Formula, Space group, Method, Result
MgCdSi2As4, I-4, r²SCAN, electron effective mass m* 0.32 m₀
Na3Li2IrO6, C2/m, r²SCAN, cohesive energy including spin-orbit coupling 4.01 eV/atom
ordered In0.75Al0.25Bi, Pm, PBEsol, lowest ω_opt(Γ) (< 0 if imaginary) 15.14 1/cm
Hf5S2Se6Te2, P3m1, r²SCAN+D3(BJ), density of states N(E) averaged over approximately EF ± 0.4 eV 0.173 states/eV per atom
Ni2PdCu9, P4/mmm, r²SCAN, minimum Cu–Cu interatomic distance 2.50 Å; nearest-neighbour Ni–Cu distance 2.50 Å; nearest-neighbour Pd–Cu distance 2.54 Å
C7H7NO2S4, P21/c, HSE06+D3, calculated minimum direct band gap 2.243 eV
ScSb3S2Se2Te2, Cm, rev-vdW-DF2, volume 27.8 Å³ per atom
Zr3Cu4Ge2, P-62m, r²SCAN, nearest-neighbour Cu–Ge distance 2.50 Å; minimum Cu–Cu interatomic distance 2.52 Å; nearest-neighbour Zr–Cu distance 2.61 Å